DFT results

1. Nb3Ta on amorphous ZrO2: r2SCAN with HSE06 band edges (remark: a learned potential made the glass; doubtful) p-type barrier height 3.982 eV
2. argutite (GeO2), F_O–N_O pair: HSE06 hybrid DFT pair binding energy ((F_O-N_O)[+] formed from F_O[+] + N_O[0], energy released on pairing) 0.17 eV, pair binding energy ((F_O-N_O)[0] formed from F_O[+] + N_O[−], energy released on pairing) 0.72 eV
3. Hf2NbRu2Cu (P4mm): DFT (PBEsol) Poisson's ratio from the Hill-averaged bulk and shear moduli 0.331, longitudinal sound speed in the polycrystalline material 4.934 km s⁻¹, transverse elastic wave velocity in the polycrystal 2.482 km s⁻¹, Debye characteristic temperature from elastic data 328.7 K
4. IrSiS (P21/c), S vacancy, in the growth that favours it most: r2SCAN with HSE06 band edges formation energy in the 0 charge state with the Fermi level at the valence band maximum 2.93 eV, formation energy in the -1 charge state with the Fermi level at the valence band maximum 4.51 eV, formation energy in the -2 charge state with the Fermi level at the valence band maximum 5.81 eV
5. KV6O11 (P2_1): r2SCAN+U elastic constant C11 340 GPa, elastic constant C12 109 GPa, elastic constant C13 138 GPa, elastic constant C22 268 GPa, elastic constant C23 104 GPa, elastic constant C33 311 GPa
6. YIrSn3 (I4mm): r2SCAN meta-GGA ħω_p (intraband, unscreened) 3.19 eV, smallest principal Drude plasma energy ħω_p 3.13 eV, lowest plasmon frequency 14.43 eV, percentage of solar radiation absorbed by an opaque slab 42 %, VLT (10 nm film) 19 %, spectral extent of optical hyperbolicity 0.00 eV
7. CaAg(010) [Cmcm]/Ca(111) [Fm-3m]: r2SCAN+rVV10 ideal work of separation (W_sep) 0.933 J/m^2, shortest nearest-neighbour distance across the interface 3.40 Å, ΔΦ (CaAg relative to Ca) -0.265 eV
8. ThNF (R-3m), +2.25% biaxial strain parallel to (0001): HSE06 hybrid DFT (remark: without LO-TO splitting) highest optical phonon frequency at Γ 588 cm⁻¹
9. La2O2Te (I4/mmm), O_Te, defect formation energy minimized over growth conditions: r2SCAN with HSE06 band edges defect formation energy E^f for a mid-gap Fermi level 1.82 eV
10. CsCd2NpBr8 (P-3): HSE06 hybrid DFT calculated min. direct gap 3.37 eV
11. Fm-3m Au(100) on P4/nmm LaOBr(001): r2SCAN+rVV10 (remark: this method failed a lab check: work of separation) ideal work of separation (W_sep) 0.417 J/m^2
12. Ca2MoO4 (Pbca): r2SCAN+U modulus of the molybdenum nuclear quadrupole coupling e²Qq/h 3.94 MHz, highest-frequency Mo NQR line 1.05 MHz
13. fluorite-type PtSn2 (Fm-3m): r2SCAN meta-GGA Pt RMS displacement per axis at 298 K 0.093 Å, Sn RMS displacement per axis at 298 K 0.087 Å
14. SbIr7 (Fm-3m): SevenNet-0 (machine-learned potential) K0 314 GPa
15. LiGaGe (P63mc), (0001) surface, ending in Ga over Ge and, on the other side, ending in Li over Ge: r2SCAN meta-GGA surface energy averaged over both terminations 0.74 J/m^2, tensile surface stress averaged over both faces and all in-plane directions 0.6 N/m
16. V3W3Al2 (R32): r2SCAN meta-GGA magnetic moment at the V site 0.26 μB, magnetic moment at the W site -0.04 μB
17. GaPOS3 (P1): r2SCAN meta-GGA elastic constant C11 53.9 GPa, elastic constant C12 3.0 GPa, elastic constant C13 28.0 GPa, elastic constant C22 48.6 GPa, elastic constant C23 26.5 GPa, elastic constant C33 56.3 GPa
18. WO3 (P6): r2SCAN meta-GGA volumetric mass density 6.78 g/cm³, ΔE vs. competing phases 7 meV per atom, cohesive energy 6.43 eV/atom [experimental value: WO3 (P21/c): density = 7.3 g/cm³, cohesive energy = 2439.8 kJ/mol (standard enthalpy of atomisation at 298 K)]
19. Ba2Au4Zn3Ga (P-4m2): r2SCAN meta-GGA (remark: metallic, and in good metals electrons carry most of the heat) Pugh's ratio B/G 4.55, longitudinal acoustic velocity 2.97 km s⁻¹, shear sound velocity 1.22 km s⁻¹, mean sound velocity vm 1.38 km s⁻¹, Debye temperature θD 146 K, minimal lattice thermal conductivity (k_min) 0.38 W/m·K
20. TaMoN (P4/nmm): r2SCAN meta-GGA phonon cutoff frequency 604 cm⁻¹, ⟨ωph⟩ 305 cm⁻¹, θD (from mean phonon frequency) 584 K, maximum phonon gap width Δω_max 138 cm⁻¹, vibrational zero-point energy 56.7 meV per atom, specific isochoric heat capacity cv at T = 298 K 0.209 J/(g K)
21. Ru9Pt (P-6m2): TPSS average DOS within approximately ±0.2 eV of the Fermi level 0.882 states/eV per atom
22. Y4SnWS2 (P2/m): r2SCAN meta-GGA average volume per atom 23.8 A^3/atom
23. CaZnOSe (Cmc2_1): HSE06 hybrid DFT calculated band gap 3.21 eV
24. Hf4AlP (P4/mcc): r2SCAN meta-GGA ħω_p (intraband, unscreened) 3.28 eV, smallest principal Drude plasma energy ħω_p 2.50 eV, lowest plasmon frequency 17.03 eV, percentage of solar radiation absorbed by an opaque slab 44 %, VLT (10 nm film) 23 %, spectral extent of optical hyperbolicity 0.00 eV